First-principles data

Within DFT-r2SCAN, Ba1 O6 Pd1 Ru1 (No. 149) is found to have an E above hull of 43 meV/atom, a cohesive energy (E_coh) of 4.61 eV/atom, a D(EF) of 0.31 per eV per atom, a Sommerfeld constant without mass enhancement of 6.48 mJ/(mol K²) and a crystal density of 5.45 g/cm³.
Au6 Mg1 Pt1 (No. 139) was studied in DFT-r2SCAN, where its E above hull equals 18 meV/atom, its cohesive energy (E_coh) equals 3.73 eV/atom, its D(EF) equals 0.29 per eV per atom, its Sommerfeld constant without mass enhancement equals 5.52 mJ/(mol K²), its crystal density equals 17.03 g/cm³ and its DFT+SOC formation energy equals -0.239 eV/atom.
A (10-10) surface slab of V2 W1 (approximately 11 Å thick, {211} in cubic notation) was studied in PBEsol+DMFT, where its electronic specific heat coefficient equals 12.426 mJ/(mol K²).
CuGa2 in which aluminum replaces 7 of 14 gallium atoms was studied in DFT-r2SCAN, where its volume change relative to the constituent elements equals -2.44 %, its formation energy (E_form) equals -0.111 eV/atom and its energy with respect to the most stable combination of other phases equals 0.049 eV/atom.